{"formula": "Zn2Sn3O8", "sg": "C2/m", "xc": "r2SCANh", "volume of the conventional unit cell [Å³]": 318.5, "number of formula units Z": 2}
{"formula": "YSc3InN5", "sg": "R3m", "xc": "SevenNet-0 (machine-learned potential)", "unit cell volume (hexagonal axes) [Å³]": 372.0, "number of atoms in the cell": 30}
{"formula": "InGeTe3", "sg": "R-3", "xc": "DFT (LDA)", "volume of the conventional unit cell (hexagonal axes) [Å³]": 908.0, "number of atoms in the cell": 30}
{"formula": "Ti", "sg": "P6/mmm", "xc": "OFR2", "unit cell volume (3 atoms) [Å³]": 50.22}
{"formula": "LiF2H", "sg": "R-3m", "xc": "vdW-DF2", "unit cell volume (hexagonal axes, Z = 3) [Å³]": 107.8, "volume per atom [Å³]": 8.985}
{"formula": "K2LiCoCl6", "sg": "Fm-3m", "xc": "r2SCAN+rVV10", "volume of the unit cell [Å³]": 869.6, "number of formula units Z": 4, "volume per atom [Å³]": 21.74}
{"formula": "CrMo3", "sg": "Fm-3m", "xc": "LAK", "volume of the unit cell [Å³]": 244.2, "number of formula units Z": 4}
{"formula": "CaBiTiNbO6", "sg": "R3", "xc": "DFT-r2SCAN", "cell volume (hexagonal axes) [Å³]": 363.6, "number of atoms in the cell": 30}